First-principles data

RaLaBr5 (space group C2/c) / r2SCAN+rVV10 / ΔEf -2.39 eV atom⁻¹
rock-salt HfN (space group Fm-3m) / AM05 / ΔEf -1.79 eV atom⁻¹ [lab value: formation enthalpy -88.24 kcal/mol (cubic)]
orthorhombic CrCl2 (chromium(II) chloride) (space group No. 58) / r²SCAN / ΔEf -1.40 eV atom⁻¹ [lab value: formation enthalpy -395 kJ/mol (298 K)]
tetragonal PbAgTlF6 (space group No. 102) / r²SCAN / ΔEf -1.98 eV atom⁻¹